Compound; Space group; Functional; Remark; Result
half-Heusler SnPdHf; -; HSE12s; -; "conventional cell volume 248.9 Å³; number of formula units Z 4"
LiBa2AgAs2; P-6m2; OFR2; -; conventional cell volume (6 atoms) 159.9 Å³
ScAuTe2; R-3m; PET-OMat-S (machine-learned potential); -; "conventional cell volume (hexagonal axes, Z = 3) 400.5 Å³; volume per atom 33.38 Å³"
GeSi3; C2; GFN1-xTB (tight binding); -; "conventional cell volume 378.7 Å³; number of formula units Z 4; volume per atom 23.67 Å³"
SiGeS4; P-3m1; LDA; -; "conventional cell volume 217.4 Å³; number of formula units Z 2"
UNpBr6; C2/m; r2SCAN+rVV10; -; "conventional cell volume 579.5 Å³; number of atoms in the cell 16"
HfSnSi2O8; I-4m2; SevenNet-0 (machine-learned potential); -; "conventional cell volume 265.5 Å³; number of atoms in the cell 24; volume per atom 11.06 Å³"
ordered Ta0.5Nb0.5Bi; Pc; PBEsol; -; "conventional cell volume 178.8 Å³; number of atoms in the cell 8"
Mo9W2Nb; Immm; r2SCAN; -; conventional cell volume (24 atoms) 380.5 Å³
Hf2MoIn; P4/mmm; r2SCAN-L; -; "conventional cell volume 80.08 Å³; number of formula units Z 1; volume per atom 20.02 Å³"
Pb4AuCo; I422; PBE; -; conventional cell volume (12 atoms) 295.1 Å³
Mn2AlB2 MAB phase; Cmmm; HSE06; -; "conventional cell volume 87.93 Å³; number of atoms in the cell 10; volume per atom 8.793 Å³"
Tl2TeS3; Pnma; r2SCAN+rVV10; -; "conventional cell volume 653.3 Å³; number of formula units Z 4"
B5N4P; Imm2; r2SCAN; -; conventional cell volume (20 atoms) 139.1 Å³
ordered Hf0.4Zr0.6N; Immm; revPBE; -; "conventional cell volume 243.3 Å³; number of atoms in the cell 20; volume per atom 12.17 Å³"
ZnCd3S4; P-43m; SevenNet-0 (machine-learned potential); -; "conventional cell volume 197.2 Å³; number of formula units Z 1"
barium iron tantalate (Ba2FeTaO6); P4/mmm; PBE; -; "conventional cell volume 137.6 Å³; number of formula units Z 1; volume per atom 13.76 Å³"
ordered Mg0.5Hg0.5S; Pmc21; PBEsol; -; "conventional cell volume 191.4 Å³; number of atoms in the cell 8; volume per atom 23.93 Å³"
Cu2RbCs3P2; Pm; vdW-DF2; -; "conventional cell volume 280.0 Å³; number of formula units Z 1"
TaMnIr2; I-4m2; PBEsol; not the ground state; conventional cell volume (Z = 2) 113.8 Å³
HfO2; P42/nmc; PBEsol; -; "conventional cell volume (Z = 2) 64.74 Å³; volume per atom 10.79 Å³"
SrAuO2; R-3m; r2SCAN-L; -; "conventional cell volume (hexagonal axes) 241.0 Å³; number of formula units Z 3"
rhodium (Rh); -; PBE; -; "conventional cell volume 56.67 Å³; number of atoms in the cell 4"
Hg2BaP2; P-3m1; PET-MAD-S 1.6 (machine-learned potential); -; "conventional cell volume 129.7 Å³; number of formula units Z 1"